orthorhombic Tb3ReO7 (Amm2, No. 38); r²SCAN (remark: 4f levels left out); E above hull 32 meV/atom; crystallographic density Dx 8.94 g/cc; net magnetic moment excluding 4f moments 0.00 μB per formula unit
PaP2O6F2 (P-3m1); r2SCAN+rVV10; E above hull 12 meV/atom; cohesive energy 5.97 eV/atom; crystallographic density Dx 4.67 g/cc; SOC-corrected formation energy -2.986 eV/atom
Ra3As2S8 (P-3m1); r2SCAN+rVV10; E above hull 0.0 meV/atom; cohesive energy 4.04 eV/atom; crystallographic density Dx 4.99 g/cc; SOC-corrected formation energy -1.290 eV/atom
NaOsH2Cl8 (C2/m); r2SCAN+rVV10; E above hull 4 meV/atom; cohesive energy 2.99 eV/atom; crystallographic density Dx 3.05 g/cc; SOC-corrected formation energy -0.915 eV/atom
orthorhombic Ag3WCl8 (C222, No. 21); r2SCAN+U+rVV10; E above hull 55 meV/atom; crystallographic density Dx 4.33 g/cc
orthorhombic Ca2MnAs2 (Ibam, No. 72); r²SCAN; E above hull 0.0 meV/atom; cohesive energy 3.80 eV/atom; crystallographic density Dx 3.94 g/cc
tetragonal ZnFeSi4O10 (P4/ncc, No. 130); r2SCAN+U; E above hull 60 meV/atom; crystallographic density Dx 3.38 g/cc
tetragonal Ra2NpS6 (P42/nmc, No. 137); r2SCAN+rVV10; E above hull 4 meV/atom; cohesive energy 4.71 eV/atom; crystallographic density Dx 6.03 g/cc; SOC-corrected formation energy -1.733 eV/atom